{"compound": "Li₃MnRuO₆", "space_group": "C2", "method": "r2SCAN+U", "mean Bader charge (Li) [e]": 0.91, "mean Bader charge (Mn) [e]": 1.98, "mean Bader charge (Ru) [e]": 2.09, "mean Bader charge (O) [e]": -1.13}